Calculated properties

When BaCa2Al (P4mm) is calculated with r2SCAN meta-GGA, the maximum ρλ over the transport axes is 39.8 ×10⁻¹⁶ Ω m² and the degree of transport spin polarisation is -10 %.
We ran r2SCAN meta-GGA on Sc4InN3 (P63/mmc) and found that its maximum ρλ over the transport axes is 263 ×10⁻¹⁶ Ω m².
We ran r2SCAN meta-GGA on Sr5Pt2Au2 (Cmce) and found that its maximum ρλ over the transport axes is 43.7 ×10⁻¹⁶ Ω m².
We ran r2SCAN meta-GGA on Y3Ir2Si4 (C2/m) and found that its maximum ρλ over the transport axes is 38.2 ×10⁻¹⁶ Ω m².
We ran r2SCAN meta-GGA on NbAuZn4 (P6/mmm) and found that its maximum ρλ over the transport axes is 20.3 ×10⁻¹⁶ Ω m².
We ran r2SCAN+rVV10 on LaY2Bi3 (Immm) and found that its maximum ρλ over the transport axes is 99.1 ×10⁻¹⁶ Ω m².
When Rh2Ir3Pt2 (Cmmm) is calculated with r2SCAN meta-GGA, the maximum ρλ over the transport axes is 9.46 ×10⁻¹⁶ Ω m².
We ran r2SCAN meta-GGA on Ca6Mg7 (R-3m) and found that its maximum ρλ over the transport axes is 15.4 ×10⁻¹⁶ Ω m².
When ZrMnIn5 (P4/mmm) is calculated with r2SCAN meta-GGA, the maximum ρλ over the transport axes is 32.7 ×10⁻¹⁶ Ω m².
When Sc2CuAg3 (P4mm) is calculated with r2SCAN meta-GGA, the maximum ρλ over the transport axes is 22.4 ×10⁻¹⁶ Ω m².
We ran r2SCAN meta-GGA on Y2Pd3Ga4 (Cmce) and found that its maximum ρλ over the transport axes is 23.6 ×10⁻¹⁶ Ω m².
When Sm2Pd2Cd (P4/mbm) is calculated with r2SCAN meta-GGA, the maximum ρλ over the transport axes is 16.6 ×10⁻¹⁶ Ω m².